Simulation summary

crystal & space group & theory & spectral width of the hyperbolic regime [eV] & mean ε2 over 800–2500 nm (interband only, no Drude term) \\
\hline
lanthanum oxide LaO & P6$_{3}$/m, hexagonal & r2SCAN+rVV10 & 0.00 & 11 \\
intermetallic CaPd$_{6}$Cu$_{6}$ & Immm, orthorhombic & DFT (r2SCAN) & 0.00 & 29 \\
intermetallic Mg$_{5}$Ag$_{4}$Zn$_{2}$ & P$\bar{1}$, triclinic & DFT (r2SCAN) & 0.00 & 23 \\
intermetallic SrIr & P6$_{3}$/mmc, hexagonal & DFT (r2SCAN) & 1.46 & 6.3 \\
AlSnS2 & P3m1 & r2SCAN+rVV10 & 0.36 & 8.8 \\
intermetallic MgIn$_{5}$ & C2/m, monoclinic & DFT (r2SCAN) & 0.00 & 85 \\
intermetallic Sc$_{2}$ZrZn$_{2}$ & P4/mbm, tetragonal & DFT (r2SCAN) & 0.00 & 44 \\
intermetallic Sr$_{2}$CuZn$_{4}$Ga$_{3}$ & P$\bar{4}$m2, tetragonal & DFT (r2SCAN) & 0.00 & 36 \\